Computed values

[r²SCAN] Co3 Ga2 Mn3 (No. 47): calculated energy gap = 0.00 eV
[r²SCAN] Ag2 Bi1 S4 Y1 (No. 10): electron effective mass = 0.27 m0
[rVV10] Al3 Ga3 S3 Se2 Te1 (No. 157), biaxial ε_∥ = -2%, (0001) plane: lowest optical-branch frequency at the BZ center (negative for an imaginary mode) = 64.45 cm-1
[r2SCAN+rVV10] Cr1 Fr2 S2 (No. 72): E_above_hull = 6 meV/atom, mass density = 5.60 g/cm3, ΔH_f (incl. SOC) = -1.113 eV/atom
[HSE] Br2 Cd1 F1 In1 (No. 11): calculated energy gap = 3.13 eV
[r2SCAN+rVV10] amorphous Bi0.44Ge0.05Te0.51O1.78 (remark: a learned potential made the glass): ρ = 6.85 g/cm3
[r2SCAN with HSE06 band edges] SrBi6O4(PO4)4 (P-1), Bi on Sr's site: number of unpaired electrons per defect of charge +1 = 0.00, number of unpaired electrons per defect of charge 0 = 1, number of unpaired electrons per defect of charge -1 = 0.00
[PBE0] Ga1 In1 O4 Zn1 (No. 10), gallium-vacancy pair (Ga_Zn–Va_O), ordered alloy: trap level E_t − E_v (3+/1+) = 2.57 eV
[HSE] Pt1 Ta2 V1 (No. 123): lowest optical-branch frequency at the BZ center (negative for an imaginary mode) = 88.62 cm-1
[PBEsol+DMFT] RhSn (Pm-3m): largest long-lived d-shell local moment in the paramagnetic state = 0.094 μB, largest equal-time local magnetic moment of any d shell = 1.125 μB, m*/m_band = 1.109
[r²SCAN] Ca1 La1 N3 Pu1 (No. 11): average QTAIM charge of Ca = 1.46 e, average QTAIM charge of La = 1.77 e, average QTAIM charge of Pu = 1.98 e, average QTAIM charge of N = -1.74 e
[r²SCAN] Zr2Ti2Co (C2/m): shear modulus G = 35.2 GPa, modulus of elasticity = 95.1 GPa, ν = 0.35, mass density = 6.13 g/cm3, bulk modulus under hydrostatic loading = 107 GPa, universal anisotropy factor A_U = 0.55
[r2SCAN+U] Ba2CuMn(P2O7)2 (P1): volume = 13.2 Å³ per atom
[r2SCAN+U and HSE06] Ba2Fe3O8 (P-1): high-frequency dielectric constant ε_∞ = 5.39, ionic dielectric constant = 13.8, refractive index = 2.32, birefringence = 0.728, reflectivity below the band gap = 0.158, electronic polarizability α_e = 25.9 Å³ per formula unit
[r²SCAN] O2 Sr1 (No. 139): calculated minimum direct energy gap = 3.48 eV
[r2SCAN and HSE06] CuCd2(PO4)2 (P-1): high-frequency dielectric constant ε_∞ = 2.99, ionic dielectric constant = 4.13, refractive index = 1.73, birefringence = 0.097, reflectivity below the band gap = 0.072, electronic polarizability α_e = 15.7 Å³ per formula unit